Computed values

compound; space group; case; functional; remark; result
tetragonal ordered ZnGe₀.₅Si₀.₅P₂; I4̄; Fe on the Zn site (Fe_Zn), 2c site (0, 0.5, 0.25); r2SCAN with HSE06 band edges; -; "ZPL energy for hole capture by the -1 charge state 1.19 eV; Franck–Condon shift for hole capture at charge -1 0.15 eV; average phonon energy for hole capture in charge state -1 33 meV; lower bound on the HR factor for hole capture at charge -1 4.4; classical barrier for nonradiative hole capture in charge state -1 1.87 eV; PL peak position for radiative hole capture by the -1 charge state 1.04 eV"
WMoSe4; P-6m2; W vacancy; r2SCAN+rVV10 with HSE06 band edges; further charges may be stable; "no-phonon line energy for electron trapping by the defect in charge state 0 0.83 eV; structural relaxation energy after a defect of charge 0 captures an electron 0.08 eV; vertical emission energy for radiative electron capture by the 0 state 0.75 eV; emission bandwidth at 300 K for electron capture by a center of charge 0 0.15 eV"
HgGa4As4Se; R3m; As vacancy, site 3a at 0 0 0.05; r2SCAN+rVV10 with HSE06 band edges; further charges may be stable; "ZPL energy for hole capture by the -1 charge state 0.57 eV; Franck–Condon shift for hole capture at charge -1 0.29 eV; average phonon energy for hole capture in charge state -1 19 meV; lower bound on the HR factor for hole capture at charge -1 14.8; classical barrier for nonradiative hole capture in charge state -1 0.07 eV"
YVO4; I41/amd; Mg on Y's site; r2SCAN with HSE06 band edges; -; "no-phonon line energy for electron trapping by the defect in charge state 0 3.46 eV; structural relaxation energy after a defect of charge 0 captures an electron 0.67 eV; mean phonon energy of the q → q − 1 electron-capture transition with q = 0 70 meV; lower bound on the Huang–Rhys factor S for electron capture in charge state 0 9.6; configuration-coordinate crossing-point barrier for electron capture by the 0 charge state 2.91 eV; vertical emission energy for radiative electron capture by the 0 state 2.79 eV"
CuAu-ordered InAlAs2; P-4m2; As on In's site; r2SCAN+rVV10 with HSE06 band edges; further charges may be stable; "no-phonon line energy for electron trapping by the defect in charge state +1 0.82 eV; structural relaxation energy after a defect of charge +1 captures an electron 0.18 eV; mean phonon energy of the q → q − 1 electron-capture transition with q = +1 27 meV; lower bound on the Huang–Rhys factor S for electron capture in charge state +1 6.7; configuration-coordinate crossing-point barrier for electron capture by the +1 charge state 0.55 eV; vertical emission energy for radiative electron capture by the +1 state 0.64 eV"
wolframite-type O₄ScTa; -; Zr on the Sc site (Zr_Sc); hybrid DFT (HSE06); -; "ZPL energy for hole capture by the 0 charge state 5.32 eV; Franck–Condon shift for hole capture at charge 0 0.91 eV; average phonon energy for hole capture in charge state 0 84 meV; lower bound on the HR factor for hole capture at charge 0 10.9; classical barrier for nonradiative hole capture in charge state 0 5.31 eV; PL peak position for radiative hole capture by the 0 charge state 4.41 eV"
corundum-type Mg₄O₉Ta₂; -; Mg-on-Ta antisite defect (Mg_Ta); hybrid DFT (HSE06); further charges may be stable; "no-phonon line energy for electron trapping by the defect in charge state -2 3.64 eV; structural relaxation energy after a defect of charge -2 captures an electron 1.26 eV; mean phonon energy of the q → q − 1 electron-capture transition with q = -2 61 meV; lower bound on the Huang–Rhys factor S for electron capture in charge state -2 20.7; configuration-coordinate crossing-point barrier for electron capture by the -2 charge state 1.12 eV; vertical emission energy for radiative electron capture by the -2 state 2.38 eV"